When Na5TlS4 (Pmn21) is calculated with hybrid DFT (HSE06), the calculated least direct gap is 2.60 eV. When monoclinic magnesium chromium oxide MgCrO₂ (P2/c, no. 13) is calculated with DFT-PBE, the largest atomic moment is 2.74 μB, the magnetisation is 0.00 T and the lead of parallel spins over the best other order is -309 meV per magnetic atom.